formula  space group  case  theory  remark  magnetic moment [μB per atom]
MnInHfS3  Cmcm, no. 63  -  DFT (r2SCAN)  -  0.00
CuFeSe2  P-42m, no. 111  -  rVV10  in its own antiferromagnetic order  0.00
Hf3V2Ge3  P6_3/mcm, no. 193  -  DFT (r2SCAN)  -  0.00
Mo4MnGaSe8  F-43m, no. 216  biaxially strained by -1% in the (111) plane  DFT (PBEsol)  -  0.29
Ba12MoSn4P11  P1, no. 1  -  r²SCAN+rVV10  the magnetic order is undecided  0.11
SrMnAs2  I4/mmm, no. 139  1.5 GPa  rVV10  -  0.00
LaMgNi2  Pnma, no. 62  -  DFT (r2SCAN)  -  0.00
AgMg2GaS4  Pmn2_1, no. 31  -  r²SCAN+rVV10  -  0.00
Li2SrNpF8  C2  -  r²SCAN+U  -  0.25
PdTi3Te6  R-3, no. 148  -  DFT (r2SCAN)  -  0.00
Gd3AuO6  P-1  -  DFT (r2SCAN)  -  0.00
FrRuCl6  R-3, no. 148  -  hybrid DFT (HSE06)  not the ground state  0.38